Simulation summary

Q: What does r2SCAN give for Ga3 La2 Ni1 in Cm, monoclinic?
A: The field gradient Vzz (Ni) is -2.44 ×10²¹ V/m², the field gradient's asymmetry (Ni) is 0.48, the quadrupole coupling size (Ni) is 9.55 MHz and the highest NQR line (Ni) is 4.96 MHz.

Q: What does BEEF-vdW give for Cu1 Ti3 in Pm-3n, cubic?
A: The lowest optical phonon at the zone centre (negative if imaginary) is 120.7 cm⁻¹.

Task: estimate the r2SCAN result for In1 Pt2 Zr1 in Pmmn, orthorhombic.
Answer: electrons per atom (filled shells, In 5p) 2.4 and band centre from the Fermi level (filled shells, In 5p) -3.81 eV

Q: What does r2SCAN+rVV10 give for Zn(NH3)2(NH2)Br in P21/c?
A: The electrons per atom (filled shells, Br 4p) is 5.7 and the band centre from the valence band top (filled shells, Br 4p) is -0.55 eV.

Q: What does r2SCAN+rVV10 shifted to the HSE06 gap give for Ba1 La1 Ni1 Se3 in Cmcm, orthorhombic?
A: The calculated onset above band gap is 0.32 eV, the onset of direct absorption at 10 per μm is 1.83 eV, the direct absorption at 589 nm is 5.1 per μm and the efficiency of an ideal solar cell 0.5 μm thick by direct absorption is 21.9 %.

Q: What does HSE06+D3 give for Ti3GeO8 in P-4m2?
A: The formation energy is -2.81 eV per atom.

Q: What does r2SCAN+rVV10 give for R-3c Al2O3(0001) covered by P21/m TiS3(001), lattice match 4?
A: The work of separation is 0.554 J/m², the shortest distance across is 2.58 Å and the interface dipole is -0.897 eV.

Task: estimate the r2SCAN+rVV10 shifted to the HSE06 gap result for C11H11N3O2 in Cc, monoclinic.
Answer: refractive index at long wavelengths 1.76, electronic permittivity 3.11, refractive index at 589 nm 1.82, birefringence at long wavelengths 0.253, birefringence at 589 nm 0.323 and Abbe number 17

Task: estimate the r2SCAN+rVV10 result for Pnma YCuS2(100) covered by I-42d MgGeAs2(001).
Answer: work of separation 0.880 J/m², shortest distance across 2.42 Å and interface dipole -0.159 eV

Task: estimate the r2SCAN result for CrB-type ScSi in Cmcm, orthorhombic (temp. 600 K).
Answer: frequency below which heat is carried (50%) 136 cm-1 and frequency below which heat is carried (90%) 220 cm-1

Q: What does PBEsol give for Co8 W1 in I4/mmm, tetragonal?
A: The volume is 10.8 Å³ per atom.

Task: estimate the r2SCAN+rVV10 result for GaGeBr in Cmcm.
Answer: electron mass (along a) 0.063 m_e, electron mass (along c) 0.17 m_e and electron mass (along b) 0.36 m_e